Computed values

Crystal & Space group & System & Theory & Remark & Result \\
\hline
InAs(100)/CdSnAs$_{2}$(100), lattice match 3 & - & - & HSE & not checked against measurements & VBO (InAs relative to CdSnAs$_{2}$) -0.07 eV; CBO (InAs relative to CdSnAs$_{2}$) 0.03 eV \\
rhombohedral BaBiO$_{3}$ & - & +1.6% uniaxial strain along [0001], other dimensions held & GGA-PBEsol & - & wavenumber of the lowest-lying optical phonon at the Brillouin zone centre (negative if imaginary) -46.67 cm^-1 \\
(0 1 0)-oriented YRhO$_{3}$ surface & Pnma, No. 62 & half a layer of Rh termination above O, from the bulk band edges & HSE & - & surface electron affinity χ 4.31 eV \\
Rb3Ir2H9 & P63/mmc & - & r²SCAN & - & average H$_{2}$ desorption energy for complete release 1.22 eV per molecule; relative mass loss Δm/m$_{0}$ on full H$_{2}$ removal 1.40 % \\